First-principles data

| Formula | Symmetry | System | Functional | Remark | Result |
|---|---|---|---|---|---|
| LaIn2 | P6/mmm | - | r2SCAN meta-GGA | - | plasma frequency 4.18 eV; rms Fermi velocity 5.97 ×10⁵ m/s; resistivity times mean free path 18.0 ×10⁻¹⁶ Ω m²; lowest plasma frequency 3.86 eV; highest plasma frequency 4.76 eV; resistivity times mean free path along best axis 14.2 ×10⁻¹⁶ Ω m² |
| Sm2ReO5 | P4/n | at 300 K | r2SCAN meta-GGA | - | median free path (heat carriers) 40 nm; median speed (heat carriers) 2.5 km/s; median lifetime (heat carriers) 15 ps |
| half-Heusler ErNiSb | - | - | r2SCAN meta-GGA | - | electronic permittivity 16.6; ionic permittivity 2.97; refractive index 4.07; birefringence 0.000; reflectance below the gap 0.367; electronic polarisability 12.3 Å³ per formula unit |
| HfGe | P6_3/mmc | wurtzite input cell | HSE12s | doubtful: it includes the strain energy of another functional's geometry | energy relative to the Fm-3m structure 400.7 meV/atom |